Computed values

According to DFT (r2SCAN), ZrTi2PtN [P4/mmm] has a Ti quadrupolar coupling constant C_Q (absolute value) of 53.2 MHz, a highest zero-field quadrupole resonance frequency of the Ti nuclei of 11.4 MHz, a nitrogen electric field gradient (V_zz) of 0.16 ×10²¹ V/m², a N-site field-gradient asymmetry parameter of 0.00, a N quadrupolar coupling constant C_Q (absolute value) of 0.078 MHz and a highest zero-field quadrupole resonance frequency of the N nuclei of 0.059 MHz.
At the MACE-MPA-0 (machine-learned potential) level, HfTi2VN4 [P3m1] (remark: without LO-TO splitting) shows an ω_max(Γ) of 622 cm^-1.
At the DFT (r2SCAN) level, Y3Ru [Pnma] shows a density ρ of 5.68 g/cm^3, a ΔE vs. competing phases of -11 meV/atom, an E_coh per atom of 4.96 eV/atom and a D(E_F) of 0.66 per eV per atom.
At the DFT (r2SCAN) level, SrPt6B4 [P-3m1] shows a G of 29.8 GPa, a modulus of elasticity in tension of 84.7 GPa, a Poisson ratio (ν) of 0.42, a density ρ of 12.5 g/cm^3, a bulk modulus B of 176 GPa and an A_U of 8.5.
At the DFT (r2SCAN) level, RbFeScS3 [Cmcm] shows a distance to the convex hull of 20 meV/atom, an E_coh per atom of 4.58 eV/atom and a density ρ of 3.32 g/cm^3.
At the DFT (PBEsol) level, Ti2IrSi2 [Immm] shows an average volume per atom of 15 Å³/atom.
According to r2SCAN+U, K2Co3F8 [C2/m] has a net magnetic moment μ of 0.7 μB per atom.
At the r2SCAN+rVV10 level, K2ThBr4Cl2 [C2/m] shows a chlorine electric field gradient (V_zz) of 1.04 ×10²¹ V/m², a Cl-site field-gradient asymmetry parameter of 0.91, a Cl quadrupolar coupling constant C_Q (absolute value) of 2.06 MHz and a highest zero-field quadrupole resonance frequency of the Cl nuclei of 1.16 MHz.
According to r2SCAN with HSE06 band edges, substitutional aluminum on the magnesium site in Mg3ZnO4 [Pmmm] (1a position (0, 0, 0), optimal growth conditions for forming this defect) has a formation energy with the Fermi level at midgap of 0.09 eV.
According to DFT (PBEsol), NiAl4Si [P4/mmm] (in the unit cell of PtAl4Si) has a min. optical phonon freq. at Γ (imag. as negative) of 146.3 cm^-1.
According to DFT (r2SCAN), substitutional Sb on Ge or Si sites at the Si0.5Ge0.5/Si(111) interface (1.95×10¹⁴ cm⁻²) (remark: the alloy is an ordered stand-in) has an energy change on moving the impurity from the main interface site to the Ge site in the bulk of Si0.5Ge0.5 of 0.07 eV.
According to r2SCAN + SOC, SeAt [P-1] has a SOC-induced valence-band spin splitting of 0.00 meV, a linear spin-splitting coefficient for holes of 0.00 eV Å, a magnitude of the conduction-band spin splitting of 0.00 meV and a spin-splitting parameter α of the conduction band of 0.00 eV Å.
At the optB88-vdW level, WTa3Te8 [P-6m2] (at 4 GPa) shows a density of states within about 0.4 eV of the Fermi energy of 0.576 states/eV per atom.
According to DFT (r2SCAN), Pd5Au4Al4 [I4/m] has an average Bader volume of Pd of 18.3 Å^3, an average Bader volume of Au of 20.8 Å^3 and an average Bader volume of Al of 6.0 Å^3.
According to DFT (r2SCAN), LuBiO3 [R3c] (remark: signs depend on the cell's orientation) has an ionic Pockels coefficient r33 of -11.4 pm/V, an ionic Pockels coefficient r13 of -10.5 pm/V, an ionic Pockels coefficient r51 of -10.1 pm/V and an ionic Pockels coefficient r22 of -5.86 pm/V.
According to hybrid DFT (HSE06), Na2Yb2B2TeO10 [P21/c] has a theoretical electronic band gap of 4.8 eV.
At the hybrid DFT (HSE06) level, BaCdZn2 [R3m] shows a theoretical electronic band gap of 0.0 eV.
According to r2SCAN with HSE06 band edges, Li on Mg's site in Mg3BN3 [P4/mmm] (site 2h at 0.5 0.5 0.26) (remark: further charges may be stable) has an unpaired electron number in the q = 0 state of 1 and an unpaired electron number in the q = -1 state of 0.00.
According to r2SCAN+rVV10, the random-alloy phase of HfxW1−xSe2 (x = 0.857) [P-3m1] has an E_f of -1.3 eV/atom.
At the PET-OMat-S (machine-learned potential) level, Pd9HfPb2 [P-3m1] shows a G_VRH of 52.26 GPa, a Young's modulus (Voigt–Reuss–Hill average) of 138.6 GPa, an elastic stiffness coefficient c11 of 209.1 GPa, an elastic stiffness coefficient c12 of 98.57 GPa, an elastic stiffness coefficient c13 of 91.54 GPa and an elastic stiffness coefficient c33 of 216.5 GPa.
According to DFT (r2SCAN), SrCa2Ge [Cmcm] has an E_coh per atom of 2.92 eV/atom and a density ρ of 2.86 g/cm^3.
At the DFT (r2SCAN) level, Nd2MgCu2 [P4/mbm] shows a Cu quadrupolar coupling constant C_Q (absolute value) of 23.7 MHz and a highest zero-field quadrupole resonance frequency of the Cu nuclei of 12.2 MHz.
At the PBEsol+DMFT level, Nb4Zn [Fmmm] shows a theoretical electronic band gap of 0.0 eV.
According to DFT (r2SCAN), Ag5Pd2F12 [P-1] has a distance to the convex hull of 53 meV/atom, an E_coh per atom of 3.07 eV/atom and a density ρ of 5.81 g/cm^3.
At the r2SCAN+rVV10 level, fluorite-type PrH2(111) on top of cubic Lu2O3(110) (remark: this method failed a lab check: work of separation) shows a separation work of 1.08 J/m².
At the r2SCAN + SOC level, positive charge carriers (holes) in MgMoO4 (magnesium molybdate) [Cmcm] shows a Seebeck coefficient S at T = 600 K and doping concentration 1e+18 cm⁻³ of 672 μV K⁻¹, a Seebeck coefficient S at T = 600 K and doping concentration 1e+19 cm⁻³ of 474 μV K⁻¹, a Seebeck coefficient S at T = 600 K and doping concentration 1e+20 cm⁻³ of 281 μV K⁻¹ and a Seebeck coefficient S at T = 600 K and doping concentration 1e+21 cm⁻³ of 120 μV K⁻¹.
According to PBEsol+DMFT at 600 K with a fixed double counting, TiNb2Co4Zn [P4/mmm] (double counting: fixed, bands: pbesol, kelvin: 600) has a minimum of the magnetic-ion character at the VBM and at the CBM (DMFT, 0 if gapless or if the gap is set by a wide band) of 0.00 %.
At the r2SCAN+rVV10 with HSE06 band edges level, a fluorine vacancy in RhSF [P3m1] (defect formation energy minimized over growth conditions) (remark: further charges may be stable) shows a defect formation energy at the valence band maximum (q = 0) of 1.35 eV.
At the DFT (r2SCAN) level, Mg2Ag5Ga4 [P-1] shows an electronic density of states at the Fermi level N(E_F) of 0.25 per eV per atom.
According to r2SCAN+rVV10, RbLaCl4 [Pnma] has a Bader partial charge averaged over Rb sites of 0.86 e, a Bader partial charge averaged over La sites of 2.14 e and a Bader partial charge averaged over Cl sites of -0.75 e.
According to DFT (r2SCAN), Li7Mg [Fm-3m] has a magnesium electric field gradient (V_zz) of 0.00 ×10²¹ V/m².
According to DFT (r2SCAN), Ca3La3Si4 [Amm2] has an unscreened free-carrier plasma energy ħω_p of 1.62 eV, a minimum unscreened plasma energy over polarizations of 1.15 eV, a lowest plasmon frequency of 12.72 eV, a solar absorptance of an opaque sample of 54 %, a visible transmittance T_vis at a film thickness of 10 nm of 26 % and a width of the energy range where the principal components of Re ε differ in sign of 0.00 eV.